Formula  Symmetry  Functional  Result
Ca6Pd3Au  #11  r2SCAN  Ca-3d N(EF) per eV per Ca atom 0.42; Pd-4d N(EF) per eV per Pd atom 0.086; Au-5d N(EF) per eV per Au atom 0.041
Y2Ni3Ga6  #189  r2SCAN  Y-4d N(EF) per eV per Y atom 0.63; Ni-3d N(EF) per eV per Ni atom 0.48; Ga-4s N(EF) per eV per Ga atom 0.040; Ga-4p N(EF) per eV per Ga atom 0.37
CaLa2Sb2  #127  r2SCAN+rVV10  Ca-3d N(EF) per eV per Ca atom 0.21; La-5d N(EF) per eV per La atom 0.43; La-4f N(EF) per eV per La atom 0.045; Sb-5s N(EF) per eV per Sb atom 0.003; Sb-5p N(EF) per eV per Sb atom 0.049
Y3Ag2Ga  #123  r2SCAN  Y-4d N(EF) per eV per Y atom 0.74; Ag-4d N(EF) per eV per Ag atom 0.052; Ga-4s N(EF) per eV per Ga atom 0.027; Ga-4p N(EF) per eV per Ga atom 0.29
ZrTi5Co4  #123  r2SCAN  Zr-4d N(EF) per eV per Zr atom 0.69; Ti-3d N(EF) per eV per Ti atom 0.83; Co-3d N(EF) per eV per Co atom 0.22
Ba2ScAs2  Ibam  r2SCAN+rVV10  Ba-5d N(EF) per eV per Ba atom 0.54; Sc-3d N(EF) per eV per Sc atom 0.77; As-4s N(EF) per eV per As atom 0.002; As-4p N(EF) per eV per As atom 0.041
LiCu6Al6  #71  r2SCAN  Cu-3d N(EF) per eV per Cu atom 0.11; Al-3p N(EF) per eV per Al atom 0.40
FeRuSb4  #10  r2SCAN  Fe-3d N(EF) per eV per Fe atom 0.73; Ru-4d N(EF) per eV per Ru atom 0.18; Sb-5s N(EF) per eV per Sb atom 0.009; Sb-5p N(EF) per eV per Sb atom 0.11
HfNiGe  #62  r2SCAN  Hf-5d N(EF) per eV per Hf atom 0.16; Ni-3d N(EF) per eV per Ni atom 0.15; Ge-4s N(EF) per eV per Ge atom 0.001; Ge-4p N(EF) per eV per Ge atom 0.040
niobium germanium carbide MAX phase  -  r2SCAN  Nb-4d N(EF) per eV per Nb atom 0.46; Ge-4s N(EF) per eV per Ge atom 0.029; Ge-4p N(EF) per eV per Ge atom 0.23; C-2p N(EF) per eV per C atom 0.090
Ca6Al7O16  I-43d  r2SCAN  Ca-3d N(EF) per eV per Ca atom 0.066; Al-3p N(EF) per eV per Al atom 0.038; O-2p N(EF) per eV per O atom 0.015
Pt2P  #36  r2SCAN  Pt-5d N(EF) per eV per Pt atom 0.18; P-3p N(EF) per eV per P atom 0.25
SrCaGa  Pnma  r2SCAN  Sr-4d N(EF) per eV per Sr atom 0.58; Ca-3d N(EF) per eV per Ca atom 0.41; Ga-4s N(EF) per eV per Ga atom 0.037; Ga-4p N(EF) per eV per Ga atom 0.54
Sr8IrAu2  #12  r2SCAN+rVV10  Sr-4d N(EF) per eV per Sr atom 0.62; Ir-5d N(EF) per eV per Ir atom 0.13; Au-5d N(EF) per eV per Au atom 0.027
TaAuAl2  #123  r2SCAN  Ta-5d N(EF) per eV per Ta atom 0.85; Au-5d N(EF) per eV per Au atom 0.092; Al-3p N(EF) per eV per Al atom 0.11
MnRh14Cu  P4/mmm  r2SCAN  Mn-3d N(EF) per eV per Mn atom 0.53; Rh-4d N(EF) per eV per Rh atom 1.28; Cu-3d N(EF) per eV per Cu atom 0.58
HfTaTe4  #12  r2SCAN+rVV10  Hf-5d N(EF) per eV per Hf atom 0.56; Ta-5d N(EF) per eV per Ta atom 1.20; Te-5s N(EF) per eV per Te atom 0.009; Te-5p N(EF) per eV per Te atom 0.20
TmAgSn  #186  r2SCAN  Tm-5d N(EF) per eV per Tm atom 0.23; Ag-4d N(EF) per eV per Ag atom 0.026; Sn-5s N(EF) per eV per Sn atom 0.004; Sn-5p N(EF) per eV per Sn atom 0.078
Mg14VZn  #38  r2SCAN  V-3d N(EF) per eV per V atom 0.73; Zn-3d N(EF) per eV per Zn atom 0.004
Y3AlSe2  Immm  r2SCAN+rVV10  Y-4d N(EF) per eV per Y atom 0.28; Al-3p N(EF) per eV per Al atom 0.24; Se-4p N(EF) per eV per Se atom 0.037
BiScSbO6  P-31c  r2SCAN  Bi-6s N(EF) per eV per Bi atom 0.59; Bi-6p N(EF) per eV per Bi atom 0.017; Sc-3d N(EF) per eV per Sc atom 0.084; Sb-5s N(EF) per eV per Sb atom 0.011; Sb-5p N(EF) per eV per Sb atom 0.038; O-2p N(EF) per eV per O atom 0.30
Nb2MoPd  P4/mmm  r2SCAN  Nb-4d N(EF) per eV per Nb atom 1.15; Mo-4d N(EF) per eV per Mo atom 0.36; Pd-4d N(EF) per eV per Pd atom 0.46
Gd4CoAt5  P-1  r2SCAN+rVV10  Gd-5d N(EF) per eV per Gd atom 0.26; Gd-4f N(EF) per eV per Gd atom 0.017; Co-3d N(EF) per eV per Co atom 0.011; At-6p N(EF) per eV per At atom 0.021
CsCl-type SmCd  #221  r2SCAN  Sm-5d N(EF) per eV per Sm atom 1.45; Cd-4d N(EF) per eV per Cd atom 0.016